First-principles data

Q: What does DFT-r2SCAN give for orthorhombic MgZrAuIn intermetallic (Pmmm, no. 47)?
A: The distance to the convex hull is 98 meV per atom, the cohesion energy is 3.74 eV atom⁻¹, the Fermi-level density of states is 0.53 per eV per atom, the unrenormalized Sommerfeld coefficient γ0 is 4.96 mJ/(mol K²), the density is 8.83 g/cc and the formation energy per atom including spin-orbit coupling is -0.449 eV atom⁻¹.

Q: What does DFT-r2SCAN give for amorphous tungsten-aluminum-niobium alloy (76 at.% W, 18 at.% Al and 6 at.% Nb) (remark: a learned potential made the glass; some cells are partly ordered)?
A: The DOS(EF) is 0.59 per eV per atom and the γ_band is 1.7 ×10⁻⁴ k_B/K per atom.

Q: What does PBEsol+DMFT give for ZrVS2Se2 (P-6m2)?
A: The Sommerfeld coefficient γ is 25.596 mJ/(mol K²).

Q: What does DFT-r2SCAN give for cubic LiZr4S8 (lithium zirconium sulfide) (F-43m, no. 216)?
A: The distance to the convex hull is 0.0 meV per atom, the cohesion energy is 5.50 eV atom⁻¹, the Fermi-level density of states is 0.28 per eV per atom, the unrenormalized Sommerfeld coefficient γ0 is 8.6 mJ/(mol K²) and the density is 3.55 g/cc.

Q: What does DFT-r2SCAN give for monoclinic Cr1 F1 La1 O4 (C2/m, no. 12)?
A: The heat capacity at constant volume (50 K) is 35.7 J/(mol K), the heat capacity at constant volume (100 K) is 72.1 J/(mol K), the heat capacity at constant volume (200 K) is 112.7 J/(mol K), the heat capacity at constant volume (298 K) is 133.0 J/(mol K), the heat capacity at constant volume (600 K) is 159.6 J/(mol K) and the heat capacity at constant volume (1000 K) is 168.7 J/(mol K).

Q: What does DFT-r2SCAN give for cubic MgCu4Ge (magnesium copper germanide) (F-43m, no. 216)?
A: The distance to the convex hull is 73 meV per atom, the cohesion energy is 3.56 eV atom⁻¹, the Fermi-level density of states is 0.13 per eV per atom, the unrenormalized Sommerfeld coefficient γ0 is 1.86 mJ/(mol K²) and the density is 7.21 g/cc.

Measurements on V0.75Ti0.25 (alloy, bcc, Im-3m) find a Sommerfeld coefficient of 10.6 mJ/(mol K²) (normal state).
Q: What does PBEsol+DMFT at 600 K with a fixed double counting, paramagnetic give for tetragonal TiV3 intermetallic (P4/nmm, no. 129)?
A: The DMFT bandgap Eg in the PM phase is 0.0 eV, the DMFT mass renormalization is 1.34, the γ_DMFT per f.u. is 23.8 mJ/(mol K²), the largest single-axis instantaneous local moment from dynamical mean-field theory is 2.02 μB and the largest long-time local moment (z component, paramagnetic DMFT) is 0.58 μB.

Q: What does DFT-r2SCAN give for cubic Ti6ZnIn intermetallic (Pm-3, no. 200)?
A: The distance to the convex hull is 28 meV per atom, the cohesion energy is 4.14 eV atom⁻¹, the Fermi-level density of states is 0.55 per eV per atom, the unrenormalized Sommerfeld coefficient γ0 is 10.48 mJ/(mol K²) and the density is 5.69 g/cc.

Q: What does DFT-r2SCAN give for Nb6WSn (Pm-3)?
A: The distance to the convex hull is 10 meV per atom, the cohesion energy is 6.36 eV atom⁻¹, the Fermi-level density of states is 0.59 per eV per atom, the unrenormalized Sommerfeld coefficient γ0 is 11.20 mJ/(mol K²), the density is 9.84 g/cc and the formation energy per atom including spin-orbit coupling is -0.127 eV atom⁻¹.

Q: What does DFT-r2SCAN give for Ba2Mg3H10 (C2/m)?
A: The vibrational contribution to the entropy at 50 K is 22 J/(mol K), the vibrational contribution to the entropy at 100 K is 64 J/(mol K), the vibrational contribution to the entropy at 200 K is 138 J/(mol K), the vibrational contribution to the entropy at 298 K is 202 J/(mol K), the vibrational contribution to the entropy at 600 K is 372 J/(mol K) and the vibrational contribution to the entropy at 1000 K is 534 J/(mol K).

Q: What does PBEsol+DMFT give for trigonal V2O (vanadium oxide) (P-3m1, no. 164)?
A: The Sommerfeld coefficient γ is 6.879 mJ/(mol K²).

Task: estimate the PBEsol+DMFT result for hexagonal tricobalt nitride (Co3N) ((11-20) plane strained biaxially by -0.75%).
Answer: Sommerfeld coefficient γ 40.68 mJ/(mol K²)

Task: estimate the DFT-r2SCAN result for CaCu2ZnSi (Imm2).
Answer: distance to the convex hull 71 meV per atom, cohesion energy 3.46 eV atom⁻¹, Fermi-level density of states 0.37 per eV per atom, unrenormalized Sommerfeld coefficient γ0 4.40 mJ/(mol K²) and density 5.16 g/cc

Task: estimate the DFT-r2SCAN result for rhombohedral Hf3Pd2Zn7 intermetallic (R-3m, no. 166).
Answer: distance to the convex hull 52 meV per atom, cohesion energy 3.48 eV atom⁻¹, Fermi-level density of states 0.53 per eV per atom, unrenormalized Sommerfeld coefficient γ0 15.0 mJ/(mol K²), density 10.52 g/cc and formation energy per atom including spin-orbit coupling -0.349 eV atom⁻¹

Task: estimate the PBEsol+DMFT result for the (100) facet of orthorhombic ZrNbSb (zirconium niobium antimonide) (Pnma, no. 62) (11.0-Å-thick slab).
Answer: Sommerfeld coefficient γ 4.077 mJ/(mol K²)

Q: What does DFT-r2SCAN give for orthorhombic NiSc6S4 (nickel scandium sulfide) (Cmcm, no. 63)?
A: The distance to the convex hull is 3 meV per atom, the cohesion energy is 5.33 eV atom⁻¹, the Fermi-level density of states is 0.46 per eV per atom, the unrenormalized Sommerfeld coefficient γ0 is 11.9 mJ/(mol K²) and the density is 3.76 g/cc.

Q: What does r2SCAN+rVV10 give for monoclinic Tl3NpS3 (thallium neptunium sulfide) (P21/m, no. 11)?
A: The cohesion energy is 4.04 eV atom⁻¹, the Fermi-level density of states is 0.15 per eV per atom, the unrenormalized Sommerfeld coefficient γ0 is 2.45 mJ/(mol K²), the density is 7.73 g/cc and the formation energy per atom including spin-orbit coupling is -0.938 eV atom⁻¹.

Q: What does DFT-r2SCAN give for monoclinic Ba8Sn2P (barium tin phosphide) (C2/m, no. 12)?
A: The distance to the convex hull is 65 meV per atom, the cohesion energy is 3.02 eV atom⁻¹, the Fermi-level density of states is 0.39 per eV per atom, the unrenormalized Sommerfeld coefficient γ0 is 10.1 mJ/(mol K²), the density is 4.65 g/cc and the formation energy per atom including spin-orbit coupling is -0.639 eV atom⁻¹.

Task: estimate the PBEsol+DMFT result for hexagonal MgTi2B6 (magnesium titanium boride) (P6/mmm, no. 191).
Answer: Sommerfeld coefficient γ 4.509 mJ/(mol K²)

Task: estimate the PBEsol+DMFT result for Ti2Hf3CN4 (P-6m2).
Answer: Sommerfeld coefficient γ 11.49 mJ/(mol K²)

Task: estimate the DFT-r2SCAN result for TlCu2F8 (I422).
Answer: distance to the convex hull 82 meV per atom, cohesion energy 3.29 eV atom⁻¹, Fermi-level density of states 0.38 per eV per atom, unrenormalized Sommerfeld coefficient γ0 9.8 mJ/(mol K²), density 5.68 g/cc and formation energy per atom including spin-orbit coupling -1.740 eV atom⁻¹

Task: estimate the PBEsol+DMFT result for orthorhombic ErNiC2 (erbium nickel carbide) (Amm2, no. 38).
Answer: Sommerfeld coefficient γ 2.964 mJ/(mol K²)

Task: estimate the DFT-r2SCAN result for amorphous molybdenum-nickel-niobium alloy (72 at.% Mo, 16 at.% Ni and 12 at.% Nb) (remark: a learned potential made the glass; some cells are partly ordered).
Answer: DOS(EF) 0.85 per eV per atom and γ_band 2.4 ×10⁻⁴ k_B/K per atom

Task: estimate the r2SCAN+rVV10 result for tetragonal Ba4TaAs4 (barium tantalum arsenide) (P42/nmc, no. 137).
Answer: distance to the convex hull 56 meV per atom, cohesion energy 4.44 eV atom⁻¹, Fermi-level density of states 0.26 per eV per atom, unrenormalized Sommerfeld coefficient γ0 5.49 mJ/(mol K²), density 5.56 g/cc and formation energy per atom including spin-orbit coupling -1.167 eV atom⁻¹